Simulation summary

Crystal, Space group, Case, Theory, Remark, Result, expt.
La10Sn3Te3, P-62m, -, r²SCAN, -, energy above the convex hull 23 meV per atom; cohesive energy 4.58 eV per atom; DOS(E_F) 0.66 per eV per atom; bare Sommerfeld coefficient 25.0 mJ/(mol K²); calculated density 6.61 g cm⁻³; formation energy with SOC -1.089 eV per atom, -
Sc2OsNi, P4/mmm, -, PBEsol+DMFT, -, electronic specific heat coefficient 3.620 mJ/(mol K²), -
TiPO4F, "C2/c, No. 15", -, r²SCAN, -, constant-volume heat capacity at 50 K 13.3 J/(mol K); constant-volume heat capacity at 100 K 42.7 J/(mol K); constant-volume heat capacity at 200 K 89.6 J/(mol K); constant-volume heat capacity at 298 K 116.2 J/(mol K); constant-volume heat capacity at 600 K 152.6 J/(mol K); constant-volume heat capacity at 1000 K 165.9 J/(mol K), -
PtTmGe2, "Immm, No. 71", -, r²SCAN, 4f levels left out, energy above the convex hull 38 meV per atom; DOS(E_F) 0.26 per eV per atom; bare Sommerfeld coefficient 2.48 mJ/(mol K²); calculated density 11.2 g cm⁻³; formation energy with SOC -0.879 eV per atom, -
CoWB, "Pnma, No. 62", -, r²SCAN, -, energy above the convex hull 0.0 meV per atom; cohesive energy 6.67 eV per atom; DOS(E_F) 0.20 per eV per atom; bare Sommerfeld coefficient 1.38 mJ/(mol K²); calculated density 13.92 g cm⁻³; formation energy with SOC -0.358 eV per atom, density 13.69 g/cm³
Cu2Ge, "P4/nmm, No. 129", -, r²SCAN, -, energy above the convex hull 81 meV per atom; cohesive energy 3.81 eV per atom; DOS(E_F) 0.34 per eV per atom; bare Sommerfeld coefficient 2.40 mJ/(mol K²); calculated density 8.15 g cm⁻³, -
2H-VSe2, "P63/mmc, No. 194", -, PBEsol+DMFT, -, electronic specific heat coefficient 15.222 mJ/(mol K²), -
amorphous Ta59Nb22Zr10Ga9 oxide, -, -, r²SCAN+rVV10, a learned potential made the glass, vibrational contribution to the entropy at room temperature 2.42 k_B per atom; E_ZPE 71.4 meV per atom, -
PdTeI(001) slab, "P42/mmc, No. 131", thickness t = 8.4 Å, PBEsol+DMFT, -, electronic specific heat coefficient 5.802 mJ/(mol K²), -
AgRhCa2, "Fm-3m, No. 225", -, r²SCAN, -, energy above the convex hull 54 meV per atom; cohesive energy 3.42 eV per atom; DOS(E_F) 0.31 per eV per atom; bare Sommerfeld coefficient 2.88 mJ/(mol K²); calculated density 5.51 g cm⁻³, -
WCrB8, "Pmn21, No. 31", P = 8 GPa, PBEsol+DMFT, -, electronic specific heat coefficient 2.66 mJ/(mol K²), -
Al3CoLa3Si2, "P-62m, No. 189", -, PBEsol+DMFT, -, electronic specific heat coefficient 8.739 mJ/(mol K²), -